Calculated properties

ScOBr in Pmmn
functional: r²SCAN+D4
net spin moment: 0.00 Bohr magnetons per atom

Hg₃SeS₂ in Cc
functional: HSE06
net spin moment: 0.00 Bohr magnetons per atom